Calculated properties

r2SCAN+rVV10 with HSE06 band edges gives the cubic HoTl(110)/tetragonal ZnAl₂Se₄(100) interface (remark: this method failed a lab check: a barrier's change between two metals on one substrate; 4f levels left out) an electron barrier of 1.21 eV and a hole barrier of 2.02 eV.

LDA predicts that Bi₄MgO₈ (space group No. 2) has a mean electron effective mass of 0.63 electron masses.

PBEsol with the coupling to phonons predicts that NaCl-type PaAs has a Sommerfeld coefficient γ of 6.30 mJ/(mol K²).

r2SCAN gives GaIrRuSc (space group No. 216) a volume of 14.9 Å³ per atom.

r2SCAN gives the (120) surface of GdAlO3 perovskite (space group Pnma) a surface energy of 1.73 J/m².

r2SCAN with HSE06 band edges gives the Al_{Si} defect in sillenite-type Bi₁₂SiO₂₀ a transition level above valence band (0/-1) of 0.44 eV and a transition level below conduction band (0/-1) of 3.17 eV.

r2SCAN gives PdFeTi₂Sb₂ (space group No. 122) a mean phonon frequency (Ti) of 218 cm-1, a mean phonon frequency (Fe) of 230 cm-1, a mean phonon frequency (Pd) of 159 cm-1 and a mean phonon frequency (Sb) of 152 cm-1.

PBEsol gives Cu2HgSiSTe2Se (space group Cm) (+1.2% shear strain between [001] and [010]) a lowest optical phonon at the zone centre (negative if imaginary) of 23.01 cm⁻¹.

r2SCAN+rVV10 gives ZrI₂Br (space group No. 63) a formation energy of -1.26 eV per atom.

PBEsol gives InMg₂SbO₆ (space group No. 146) (+2% uniaxial strain along [0001]) an onset of strong absorption (10 per μm) of 3.382 eV, a reflectance at 589 nm of 13.72 %, a refractive index at 589 nm of 2.177, an extinction coefficient at 589 nm of 0.001, a refractive index at 193 nm of 1.974 and an extinction coefficient at 193 nm of 0.738.

HSE06 predicts that Cu₂CeK₃Cl₉ (space group No. 12) has a calculated gap of one spin of 4.49 eV.

PET-OMat-S (machine-learned potential) gives Cu₄W (space group No. 87) a bulk modulus of 170 GPa.

r2SCAN+rVV10 gives tetragonal Mg₂NF(001) covered by cubic Nb(100) (remark: this method failed a lab check: work of separation) a work of separation of 1.49 J/m².

HSE06 with spin–orbit coupling predicts that electrons in zircon-type ScVO4 (space group I41/amd) has a highest power factor over relaxation time (300 K) of 4.3 ×10¹⁰ W/(m K² s), a highest power factor over relaxation time (600 K) of 12 ×10¹⁰ W/(m K² s) and a highest power factor over relaxation time (900 K) of 21 ×10¹⁰ W/(m K² s).

HSE06 predicts that a (101) slab of Sn₂ZnBeAs₄ (space group No. 121) (outermost layer half a layer of Sn, subsurface As, from the bulk band edges) has a surface electron affinity of 4.32 eV.

r2SCAN predicts that trirutile Ta₂NiO₆ has a formation energy of -2.69 eV per atom.